Calculated properties

Q: What does MEAM (force field) give for MnNi5 [P-62m, #189]?
A: The cell volume per atom is 11.2 Å^3/atom.

Task: estimate the r2SCAN result for Cs2PbSi [P-42c, #112].
Answer: cell volume per atom 45.5 Å^3/atom

Task: estimate the r2SCAN result for Li2Nb4O11 [C2/c, #15].
Answer: incompressibility 148 GPa

Q: What does r2SCAN+U give for Na3Li3Cr2F12 [Ia-3d]?
A: The mean Bader charge on sodium atoms is 0.91 e, the mean Bader charge on lithium atoms is 0.91 e, the mean Bader charge on chromium atoms is 2.06 e and the mean Bader charge on fluorine atoms is -0.80 e.

Task: estimate the AMSET without the carriers' screening of phonons (r2SCAN's bands fitted to HSE06's, with spin-orbit coupling) result for ScInS3 [Cmc21, #36].
Answer: Fröhlich scattering fraction for holes in the impurity-free crystal at 600 K 95 %, thermoelectric power factor (PF) anisotropy ratio, best/worst axis, with hole doping optimized for the best axis (AMSET, T = 600 K) 1.8, (S²σ)_max for hole doping along the highest-PF axis (AMSET, T = 600 K) 4.8 μW/(cm K²), hole conductivity σ_p from AMSET (10¹⁹ holes/cm³, 600 K) 12 S/cm and hole mobility at p = 10¹⁹ cm⁻³ and 600 K (AMSET) 8 cm²/(V s)

Task: estimate the r2SCAN+rVV10 result for amorphous Si0.16Te0.84 (remark: a learned potential made the glass).
Answer: isochoric specific heat capacity from harmonic phonons at 500 K 0.219 J/(g K) and isochoric specific heat capacity from harmonic phonons at 600 K 0.221 J/(g K)

Task: estimate the r2SCAN+rVV10 result for AcMg3P3 [R-3].
Answer: d_NN(Mg–P) 2.56 angstrom and d_NN(Ac–P) 3.09 angstrom

Q: What does r2SCAN+U give for Ag2FeScO4 [P-3m1] (at 600 K)?
A: The phonon frequency at 50% of cumulative κ_lat (grain size 100 nm) is 122 cm-1 and the phonon frequency at 90% of cumulative κ_lat (grain size 100 nm) is 304 cm-1.

Task: estimate the rVV10 result for C16H8N2 [P-1, #2] (at 1 GPa).
Answer: computed E_g 1.26 eV

Task: estimate the r2SCAN result for Ba3Au4Zn2 [C2/m, #12].
Answer: shear modulus 13.9 GPa, elastic modulus 37.9 GPa, ν 0.36, density 8.75 g cm⁻³, bulk modulus 42.9 GPa and universal anisotropy index A^U 0.30

Q: What does r2SCAN with HSE06 band edges give for the sulfur vacancy in ordered Cd0.5Zn0.5S [Pna21, #33] (site 4a at 0.1 0.14 0.61, in the growth that favours it most) (remark: further charges may be stable)?
A: The formation energy ΔE_f with the Fermi level at the center of the bandgap is 1.56 eV.

Task: estimate the r2SCAN + SOC result for holes in BeSnSb2 [I-42d] (remark: The undoped crystal's own electrons and holes change the coefficient by 10 μV/K or more up to 10¹⁹ per cm³ at 300 K, up to 10¹⁹ at 600 K and up to 10²⁰ at 900 K, and the second set's often at heavier doping and lower temperature too. Those values hang on the gap, and on giving electrons and holes the same relaxation time. r2SCAN usually makes a gap too narrow. HSE06 gives these bands a gap of 0.37 eV).
Answer: maximum S²σ/τ at room temperature 4.4 ×10¹⁰ W/(m K² s), maximum S²σ/τ at 600 K 15 ×10¹⁰ W/(m K² s) and maximum S²σ/τ at 900 K 32 ×10¹⁰ W/(m K² s)

Task: estimate the a photodiode's simulation (drift-diffusion, with HSE06's gap and AMSET on r2SCAN's bands) result for TlTeI3 [P21/c] (wavelength: 355, thickness: 2000, diameter: 50, bias: 3, gap: HSE06, bands: semilocal).
Answer: photodiode 3 dB bandwidth 0.28 GHz, QE at 355 nm 100 %, efficiency-bandwidth product 0.28 GHz and saturation photocurrent density 22.9 A/cm²

Q: What does PBEsol give for antifluorite Mg2C?
A: The cell length a is 5.424 angstrom.

Q: What does a fit to the RPA's screening (on r2SCAN's bands) give for K3Ta3O6(BO3)2 [P-62m, #189]?
A: The inverse range of the dielectric screening is 1.35 Å⁻¹.

Task: estimate the r2SCAN result for RuIrGaGe [F-43m, #216].
Answer: d_NN(Ir–Ga) 2.61 angstrom, d_NN(Ru–Ga) 2.61 angstrom and d_NN(Ru–Ge) 2.61 angstrom

Task: estimate the r2SCAN result for a complex of a hafnium-for-zirconium substitution and a chlorine-for-oxygen substitution in monoclinic ZrO2.
Answer: E_b for (Cl_{O}-Hf_{Zr})^{+} formed from Cl_{O}^{+} + Hf_{Zr}^{0} (energy released on pairing) 0.01 eV and E_b for (Cl_{O}-Hf_{Zr})^{0} formed from Cl_{O}^{0} + Hf_{Zr}^{0} (energy released on pairing) 0.01 eV

Q: What does r2SCAN give for CoNi [Pmmn] (remark: metallic, and in good metals electrons carry most of the heat)?
A: The bulk-to-shear modulus ratio is 2.36, the longitudinal speed of sound is 6.19 km s⁻¹, the mean sound velocity v_m is 3.60 km s⁻¹ and the minimum lattice thermal conductivity is 1.5 W m-1 K-1.

Task: estimate the r2SCAN result for SrCa2MgF8 [P2/m].
Answer: pressure coefficient of the band gap dE_g/dP 59.8 meV/GPa, computed hydrostatic deformation potential of the gap (dE_g/dlnV) -4.97 eV, computed slope of the minimum direct gap vs. ln(V/V_0) -4.86 eV and bulk modulus 83.1 GPa

Task: estimate the PBEsol result for the (110) surface plane of WAlO4 [C2/m, #12] (14.5 Å film).
Answer: computed E_g 0.78 eV

Q: What does r2SCAN give for ordered K1.5Na0.5PO3F [P-3m1, #164]?
A: The Fröhlich polaron constant α of conduction electrons is 4.02, the polaron binding energy E_pol (electron) is 172 meV, the electron polaron effective mass is 1.4 m0, the Frohlich coupling strength for holes is 10.3 and the average LO phonon energy is 40 meV.

Task: estimate the r2SCAN result for LiCuThSe3 [Cmcm].
Answer: VB1–VB2 splitting 0.00 eV

Q: What does r2SCAN+rVV10 give for C16H10CdN4O4S2 [P-1, #2]?
A: The E_above_hull is 189 meV/atom, the atomisation energy per atom is 5.25 eV atom⁻¹ and the density is 2.05 g cm⁻³.

Q: What does r2SCAN give for Ta6Cr7 [R-3m]?
A: The ΔE_f is 0.06 eV atom⁻¹.

Task: estimate the r2SCAN + SOC result for holes in BaHgSn [P63/mmc, #194] (remark: The undoped crystal's own electrons and holes change the coefficient by 10 μV/K or more up to 10²⁰ per cm³ at 300 K, up to 10²⁰ at 600 K and up to 10²⁰ at 900 K, and the second set's often at heavier doping and lower temperature too. Those values, of which some even have their sign reversed, hang on the overlap, and on giving electrons and holes the same relaxation time. r2SCAN can close a real gap).
Answer: Seebeck coefficient S at T = 900 K and doping concentration 1e+18 cm⁻³ -36 μV/K, Seebeck coefficient S at T = 900 K and doping concentration 1e+19 cm⁻³ -34 μV/K, Seebeck coefficient S at T = 900 K and doping concentration 1e+20 cm⁻³ -14 μV/K and Seebeck coefficient S at T = 900 K and doping concentration 1e+21 cm⁻³ 65 μV/K

Task: estimate the r2SCAN result for Zr5AlSb2 [I4/mcm, #140].
Answer: electronic DOS at the Fermi energy 0.53 per eV per atom

Task: estimate the r2SCAN result for Hf2SnC [R-3m, #166].
Answer: Hf 5d partial density of states at the Fermi level per eV per Hf atom 0.59, Sn 5s partial density of states at the Fermi level per eV per Sn atom 0.057, Sn 5p partial density of states at the Fermi level per eV per Sn atom 0.31 and C 2p partial density of states at the Fermi level per eV per C atom 0.085

Q: What does r2SCAN give for V5Cr4Ir [P4/mmm, #123]?
A: The Ir magnetic moment is 0.11 μ_B.

Task: estimate the r2SCAN result for CaNi2Si [P63/mmc, #194].
Answer: relative change in cell parameter a (%) for a relative volume change of 1% 0.22 and % change in c per 1% change in cell volume 0.56

Q: What does r2SCAN+rVV10 give for PbTiO3 [R-3, #148]?
A: The u_rms,∥c(Pb, 298 K) is 0.113 angstrom, the rms thermal displacement of Pb atoms normal to the c axis at 298 K is 0.097 angstrom, the u_rms,∥c(Ti, 298 K) is 0.143 angstrom, the rms thermal displacement of Ti atoms normal to the c axis at 298 K is 0.076 angstrom, the u_rms,∥c(O, 298 K) is 0.139 angstrom and the rms thermal displacement of O atoms normal to the c axis at 298 K is 0.090 angstrom.

Task: estimate the AMSET without the carriers' screening of phonons (r2SCAN's bands fitted to HSE06's, with spin-orbit coupling) result for GaAs.
Answer: n-type Seebeck coefficient S (10¹⁹ cm⁻³, 600 K, AMSET) -126 μV/K, electron POP scattering rate at 600 K (undoped crystal) 11.3 per ps, polar optical phonon (POP) fraction of intrinsic electron scattering at 600 K 88 % and electrical conductivity at an electron concentration of 10¹⁹ cm⁻³ and 600 K (AMSET) 964 S/cm

Q: What does r2SCAN+U give for NiAlCrO4 [P41]?
A: The u_rms,∥c(O, 298 K) is 0.065 angstrom and the rms thermal displacement of O atoms normal to the c axis at 298 K is 0.066 angstrom.